First-principles data

Within PET-OMat-S (machine-learned potential), 2H delafossite copper(I) gallium oxide is found to have a unit cell volume of 91.07 Å³ and a number of atoms in the cell of 8.
Within r2SCAN+U+rVV10, orthorhombic CoTeO$_3$ (cobalt(II) tellurite) (Pnma) is found to have a unit-cell volume of 239.2 Å³ and a number of atoms in the cell of 20.
monoclinic Y$_2$GaSn (P2$_1$/m) was studied in PBEsol, where its unit cell volume (8 atoms) equals 198.9 Å³.
HfTiAsB (P63mc) was studied in PBEsol, where its unit cell volume equals 120.7 Å³, its number of atoms in the cell equals 8 and its volume per atom equals 15.09 Å³.
AgCuO₄V₂ (P6̄m2, no. 187) was studied in r2SCAN (remark: doubtful), where its unit cell volume (Z = 1) equals 95.67 Å³ and its volume per atom equals 11.96 Å³.
monoclinic KCuScF$_6$ (C2) was studied in r2SCAN+U, where its unit cell volume (18 atoms) equals 288.0 Å³.
tetragonal Hf$_4$NbC$_5$ (I4/m) was studied in r2SCAN, where its conventional cell volume (Z = 2) equals 244.0 Å³ and its volume per atom equals 12.20 Å³.
trigonal La$_6$AuAg$_2$ (P-3m1) was studied in PBEsol, where its volume of the unit cell equals 259.6 Å³ and its number of formula units Z equals 1.
rhombohedral LiNbO$_3$ (lithium metaniobate) (R3m) was studied in PW91, where its cell volume V (hexagonal axes) equals 189.8 Å³, its number of formula units Z equals 3 and its volume per atom equals 12.65 Å³.
trigonal Sn$_2$Be$_2$SSe$_3$ (P3m1) was studied in TM (remark: doubtful: the cell isn't fully relaxed), where its volume of the conventional unit cell equals 186.5 Å³ and its number of formula units Z equals 1.
Within MS2, orthorhombic CaMgSi (calcium magnesium silicide) (Pnma) is found to have a unit-cell volume of 271.0 Å³ and a number of formula units Z of 4.
rhombohedral GaNbC$_2$ (R3m) was studied in MACE-MPA-0 (machine-learned potential), where its volume of the unit cell (hexagonal axes) equals 162.4 Å³, its number of atoms in the cell equals 12 and its volume per atom equals 13.53 Å³.
Within PET-OMat-S (machine-learned potential), trigonal WMoN$_2$ (P-3m1) is found to have a unit-cell volume (4 atoms) of 40.50 Å³.
Within HSE06, tetragonal Ba$_2$TaS$_2$Se$_2$ (I4/mmm) is found to have a conventional cell volume (Z = 2) of 378.5 Å³.
Within r2SCAN, trigonal Al$_2$Ti$_2$SnSi$_2$O$_{13}$ (P312) is found to have a unit cell volume of 223.2 Å³ and a number of atoms in the cell of 20.
monoclinic BaAsBS$_4$ (C2/m) was studied in r2SCAN, where its unit-cell volume (28 atoms) equals 718.2 Å³.
orthorhombic VNbO$_4$ (Pmma) was studied in r2SCAN, where its volume of the unit cell equals 211.6 Å³ and its number of formula units Z equals 2.
Within PBEsol, monoclinic CuWO$_3$F$_2$ (P2$_1$/m) is found to have a unit cell volume of 177.5 Å³ and a number of formula units Z of 2.
Within r2SCAN, orthorhombic ZrW$_2$MoSi$_8$ (Pmmm) is found to have a unit-cell volume of 169.4 Å³ and a number of formula units Z of 1.
rhombohedral GdYIr$_3$Ga (R3m) was studied in PBEsol, where its cell volume V (hexagonal axes) equals 316.1 Å³ and its number of atoms in the cell equals 18.
Within AM05, tetragonal ZrTiPd$_2$Cu$_2$Al$_2$ (P-4m2) is found to have a volume of the unit cell (8 atoms) of 118.3 Å³ and a volume per atom of 14.78 Å³.
Within SevenNet-l3i5 (machine-learned potential), tetragonal FeCoNi (I4mm) (remark: doubtful: it relaxed to a cell whose proportions differ from the given one's by over 8%) is found to have a unit cell volume of 66.59 Å³ and a number of formula units Z of 2.
rhombohedral Sn$_3$ZnSeTe$_3$ (R3m) was studied in PBE, where its unit cell volume (hexagonal axes, 24 atoms) equals 948.7 Å³ and its volume per atom equals 39.53 Å³.
Within r2SCAN, PbGe8Si3 (P3m1) is found to have a unit cell volume (12 atoms) of 280.3 Å³ and a volume per atom of 23.36 Å³.
ε-indium(II) selenide was studied in PET-MAD-S 1.6+D3(BJ) (machine-learned potential), where its unit cell volume (8 atoms) equals 234.2 Å³ and its volume per atom equals 29.28 Å³.
hexagonal ScTiZr$_6$ (P-6m2) was studied in r2SCAN, where its unit cell volume equals 181.9 Å³, its number of atoms in the cell equals 8 and its volume per atom equals 22.73 Å³.
Within r2SCAN, orthorhombic SrPdZn$_2$Ga (Imm2) is found to have a volume of the unit cell (Z = 2) of 200.5 Å³.
Within r2SCAN, orthorhombic Ta$_7$Mo$_5$ (Cmmm) is found to have a unit cell volume of 405.8 Å³, a number of formula units Z of 2 and a volume per atom of 16.91 Å³.
Within GFN1-xTB (tight binding), tetragonal In$_3$BP$_4$ (P-4m2) is found to have a unit cell volume (Z = 1) of 181.3 Å³ and a volume per atom of 22.66 Å³.
BeHgTe₄Zn₂ (R3m, no. 160) was studied in BEEF-vdW, where its unit cell volume (hexagonal axes, 24 atoms) equals 723.4 Å³ and its volume per atom equals 30.14 Å³.
monoclinic Na$_4$GaI$_3$Cl$_2$ (Cm) was studied in PET-MAD-S 1.6 (machine-learned potential), where its volume of the conventional unit cell equals 590.2 Å³ and its number of formula units Z equals 2.
rhombohedral Al$_5$P$_2$As$_2$Bi (R3m) was studied in r2SCAN, where its conventional cell volume (hexagonal axes) equals 704.9 Å³, its number of formula units Z equals 3 and its volume per atom equals 23.50 Å³.